{"formula": "Ag2GaSr2", "sg": "C2/m", "xc": "DFT-r2SCAN", "unit cell volume [Å³]": 553.0, "number of atoms in the cell": 20}
{"formula": "calciotantite (CaO11Ta4)", "xc": "r2SCAN+D3", "cell volume V (32 atoms) [Å³]": 409.3}
{"formula": "Al3BP4", "sg": "R3m", "xc": "DFT-PBEsol", "cell volume (hexagonal axes) [Å³]": 437.1, "number of atoms in the cell": 24, "volume per atom [Å³]": 18.21}
{"formula": "O3TiV", "sg": "R-3", "xc": "r2SCAN+rVV10", "cell volume V (hexagonal axes, Z = 6) [Å³]": 306.0}
{"formula": "Al2As2Ga3N3", "sg": "C2", "xc": "PET-OMat-S+D3(BJ) (machine-learned potential)", "volume of the conventional unit cell [Å³]": 294.2, "number of formula units Z": 2, "volume per atom [Å³]": 14.71}
{"formula": "HfMgO5Ti", "sg": "Cmc21", "xc": "MACE-MPA-0 (machine-learned potential)", "unit-cell volume [Å³]": 404.2, "number of formula units Z": 4, "volume per atom [Å³]": 12.63}
{"formula": "Al3GaBP5", "sg": "Cm", "xc": "DFT-PBEsol", "volume of the unit cell (Z = 2) [Å³]": 367.8, "volume per atom [Å³]": 18.39}
{"formula": "CaWO4", "sg": "I41/a", "xc": "PET-OMAD-S (machine-learned potential)", "cell volume (Z = 4) [Å³]": 307.3}